cubic spinel cadmium indate, (111)-plane biaxial strain: +1.2% by DFT (LDA) → computed energy band gap 0.85 eV
Cs₃ThF₇ (space group No. 8) by hybrid DFT (HSE06) → computed energy band gap 7.83 eV
Zr3ON (space group R-3) by hybrid DFT (HSE06) → computed energy band gap 0.00 eV
Ba₃Cu₂ScInO₅Te₂ (space group No. 63) by hybrid DFT (HSE06) → computed energy band gap 2.04 eV
LaLuY2O6 (space group Pm) by DD-RSH-CAM → computed energy band gap 6.66 eV
CaSc₂Te₄ (space group No. 74) by hybrid DFT (HSE06) → computed energy band gap 0.87 eV
LaAsTe (space group No. 62) by hybrid DFT (HSE06) → computed energy band gap 0.45 eV
As₈Se₉ (space group No. 166) by r2SCAN+rVV10 → computed energy band gap 0.00 eV